rhombohedral YOF(0001)/tetragonal Bi2O2Se(101)
functional: r2SCAN+rVV10
work per unit area to separate the interface into two free surfaces: 0.26 J m-2
smallest cross-interface atomic separation: 2.85 Å
interface dipole potential step ΔV: -0.18 eV

rock-salt InTe(110)/monoclinic Cu2GeSe3(010)
functional: r2SCAN+rVV10
remark: this method failed a lab check: work of separation
work per unit area to separate the interface into two free surfaces: 0.60 J m-2

tetragonal Hf3Te2(001)/tetragonal Ga2AsP(001) [zincblende (100)]
functional: r2SCAN+rVV10
remark: this method failed a lab check: work of separation
work per unit area to separate the interface into two free surfaces: 0.326 J m-2

tetragonal ZrSiS(001)/hexagonal NbN(10-10)
functional: r2SCAN+rVV10
work per unit area to separate the interface into two free surfaces: 0.44 J m-2
smallest cross-interface atomic separation: 3.10 Å
contact potential difference Φ(ZrSiS) − Φ(NbN): -0.79 eV

I4/mmm TiGa3(001) on I4/mmm ZrAl3(001)
functional: r2SCAN+rVV10
work per unit area to separate the interface into two free surfaces: 2.76 J m-2
smallest cross-interface atomic separation: 2.59 Å
contact potential difference Φ(TiGa3) − Φ(ZrAl3): 0.23 eV

P21/c MoO2(10-1) on P-3m1 TiTe2(0001)
functional: r2SCAN+rVV10
work per unit area to separate the interface into two free surfaces: 0.223 J m-2
smallest cross-interface atomic separation: 3.05 Å
contact potential difference Φ(MoO2) − Φ(TiTe2): -0.251 eV

C15 MgCu2(110)/orthorhombic Nb2B3(010)
functional: r2SCAN+rVV10
work per unit area to separate the interface into two free surfaces: 4.00 J m-2
smallest cross-interface atomic separation: 2.26 Å
contact potential difference Φ(MgCu2) − Φ(Nb2B3): -0.02 eV

trigonal Ni2In3(01-11)/cubic CoGa(110)
functional: r2SCAN+rVV10
work per unit area to separate the interface into two free surfaces: 2.32 J m-2
smallest cross-interface atomic separation: 2.33 Å
contact potential difference Φ(Ni2In3) − Φ(CoGa): -0.68 eV

cubic GaAs(100)/tetragonal RbN3(112)
functional: r2SCAN+rVV10
work per unit area to separate the interface into two free surfaces: 0.492 J m-2
smallest cross-interface atomic separation: 2.15 Å
interface dipole potential step ΔV: 2.25 eV

Fm-3m MnO(100) on P42/mnm TiO2(110)
functional: r2SCAN+rVV10
work per unit area to separate the interface into two free surfaces: 0.940 J m-2
smallest cross-interface atomic separation: 2.05 Å
interface dipole potential step ΔV: -1.56 eV

monoclinic LaNbO4(22-1)/InSe(0001) (P-6m2)
functional: r2SCAN+rVV10
work per unit area to separate the interface into two free surfaces: 0.425 J m-2
smallest cross-interface atomic separation: 2.27 Å
interface dipole potential step ΔV: -0.270 eV

Sr(111) on TaN-ended Ta2N(10−11) (ε-Fe2N structure)
functional: r2SCAN+rVV10
reversible work per unit area to separate the interface into two free surfaces: 1.81 J m-2
work of adhesion (limited to the metal's work of cohesion): 0.859 J m-2
Young contact angle θY: 0 degrees
interface spacing: 2.09 Å

orthorhombic Rb2S3(010)/hexagonal GaN(11-20)
functional: r2SCAN+rVV10
work per unit area to separate the interface into two free surfaces: 0.73 J m-2
smallest cross-interface atomic separation: 2.47 Å
interface dipole potential step ΔV: -2.83 eV

Fm-3m KCl(100) on I41/amd CaCrO4(100), fit 2
functional: r2SCAN+rVV10
work per unit area to separate the interface into two free surfaces: 0.317 J m-2
smallest cross-interface atomic separation: 2.68 Å
interface dipole potential step ΔV: -0.565 eV

P4/mmm MnPd(001) on Fm-3m Au(100)
functional: r2SCAN+rVV10
work per unit area to separate the interface into two free surfaces: 3.83 J m-2
smallest cross-interface atomic separation: 2.75 Å
contact potential difference Φ(MnPd) − Φ(Au): -0.876 eV

hexagonal Be(0001)/cubic GaAs(111)A, lattice match 3
functional: r2SCAN+rVV10
remark: this method failed a lab check: work of separation
work per unit area to separate the interface into two free surfaces: 1.29 J m-2